First-principles data

formula & space group & functional & result \\
\hline
Al2B3N4As & Imm2 & GGA-PBEsol & wavenumber of the lowest-lying optical phonon at the Brillouin zone centre (negative if imaginary) 163.8 cm^-1; average linear thermal expansion coefficient at 300 K 3.616 10⁻⁶/K; mode-averaged Grüneisen parameter at T = 300 K 0.919; C_p(300 K) 145.4 J/(mol K); entropy at 298.15 K 104.3 J/(mol K) \\
V6PtSi & Pm-3 & PET-OMAD-S (machine-learned potential) & wavenumber of the lowest-lying optical phonon at the Brillouin zone centre (negative if imaginary) 145.9 cm^-1; average linear thermal expansion coefficient at 300 K 7.508 10⁻⁶/K; mode-averaged Grüneisen parameter at T = 300 K 1.596; C_p(300 K) 182.32 J/(mol K); entropy at 298.15 K 206.56 J/(mol K) \\
TiAlC2 & P4/mmm & GGA-PBEsol & wavenumber of the lowest-lying optical phonon at the Brillouin zone centre (negative if imaginary) 214.0 cm^-1; average linear thermal expansion coefficient at 300 K 8.305 10⁻⁶/K; α_⊥c(300 K) 6.850 10⁻⁶/K; c-axis coefficient of thermal expansion (CTE) at 300 K 11.21 10⁻⁶/K; mode-averaged Grüneisen parameter at T = 300 K 1.778; C_p(300 K) 75.76 J/(mol K) \\
BaMg2As2 & Fddd & r²SCAN & wavenumber of the lowest-lying optical phonon at the Brillouin zone centre (negative if imaginary) 40.42 cm^-1; average linear thermal expansion coefficient at 300 K 12.49 10⁻⁶/K; mode-averaged Grüneisen parameter at T = 300 K 1.265; C_p(300 K) 118.45 J/(mol K); entropy at 298.15 K 179.40 J/(mol K) \\
Ag2 Ca1 Se2 & #164 & GGA-PBEsol & wavenumber of the lowest-lying optical phonon at the Brillouin zone centre (negative if imaginary) 65.05 cm^-1; average linear thermal expansion coefficient at 300 K 18.95 10⁻⁶/K; α_⊥c(300 K) 20.72 10⁻⁶/K; c-axis coefficient of thermal expansion (CTE) at 300 K 15.40 10⁻⁶/K; mode-averaged Grüneisen parameter at T = 300 K 1.907; C_p(300 K) 125.00 J/(mol K) \\
cubic BaNbO3 & - & DFT-LDA & wavenumber of the lowest-lying optical phonon at the Brillouin zone centre (negative if imaginary) 129.1 cm^-1; average linear thermal expansion coefficient at 300 K 5.867 10⁻⁶/K; mode-averaged Grüneisen parameter at T = 300 K 1.409; C_p(300 K) 102.05 J/(mol K); entropy at 298.15 K 110.60 J/(mol K) \\
Pd1 Si1 V6 & #200 & GGA-PBEsol & wavenumber of the lowest-lying optical phonon at the Brillouin zone centre (negative if imaginary) 119.1 cm^-1; average linear thermal expansion coefficient at 300 K 7.626 10⁻⁶/K; mode-averaged Grüneisen parameter at T = 300 K 1.607; C_p(300 K) 191.68 J/(mol K); entropy at 298.15 K 218.32 J/(mol K) \\
InGaSe2 & R3m & GGA-PBEsol & wavenumber of the lowest-lying optical phonon at the Brillouin zone centre (negative if imaginary) 70.77 cm^-1; C_p(300 K) 102.04 J/(mol K); entropy at 298.15 K 175.80 J/(mol K) \\
As1 Rh1 Te1 & #31 & r²SCAN & wavenumber of the lowest-lying optical phonon at the Brillouin zone centre (negative if imaginary) 106.3 cm^-1; average linear thermal expansion coefficient at 300 K 7.712 10⁻⁶/K; mode-averaged Grüneisen parameter at T = 300 K 1.514; C_p(300 K) 71.19 J/(mol K); entropy at 298.15 K 93.87 J/(mol K) \\
Sc2AsSe & P4/mmm & PET-OMAD-S (machine-learned potential) & wavenumber of the lowest-lying optical phonon at the Brillouin zone centre (negative if imaginary) 94.84 cm^-1; average linear thermal expansion coefficient at 300 K 10.57 10⁻⁶/K; α_⊥c(300 K) 10.87 10⁻⁶/K; c-axis coefficient of thermal expansion (CTE) at 300 K 9.979 10⁻⁶/K; mode-averaged Grüneisen parameter at T = 300 K 1.482; C_p(300 K) 94.60 J/(mol K) \\
L21 TiNi2Ga & - & PET-OMAD-S (machine-learned potential) & wavenumber of the lowest-lying optical phonon at the Brillouin zone centre (negative if imaginary) 120.0 cm^-1; average linear thermal expansion coefficient at 300 K 14.38 10⁻⁶/K; mode-averaged Grüneisen parameter at T = 300 K 2.304; C_p(300 K) 96.52 J/(mol K); entropy at 298.15 K 132.20 J/(mol K) \\
In1 Ta3 & #123 & GGA-PBEsol & wavenumber of the lowest-lying optical phonon at the Brillouin zone centre (negative if imaginary) 110.7 cm^-1; average linear thermal expansion coefficient at 300 K 7.288 10⁻⁶/K; mode-averaged Grüneisen parameter at T = 300 K 1.673; C_p(300 K) 98.72 J/(mol K); entropy at 298.15 K 151.88 J/(mol K) \\